First-principles data

HISS run on NiO3Pb (#148) (remark: doubtful: it relaxed to a cell whose proportions differ from the given one's by over 8%) finished: unit cell volume (hexagonal axes, Z = 6) = 480.1 Å³
DFT (PBE) run on TiNb2MoCo8 (P-4m2) finished: unit cell volume (Z = 1) = 148.9 Å³
SevenNet-l3i5 (machine-learned potential) run on AuIn3Ni4 (#123) (remark: doubtful: it relaxed to a cell whose proportions differ from the given one's by over 8%) finished: unit cell volume (8 atoms) = 122.0 Å³
DFT (PBEsol) run on AgAlCuInTe4 (#82) finished: unit cell volume = 473.7 Å³, number of atoms in the cell = 16